First-principles data

According to r²SCAN with HSE06 band edges, Ni on In's site in AgInW2O8 in P2/c (in the growth that favours it most) has a formation energy with Fermi level in mid gap of 0.43 eV.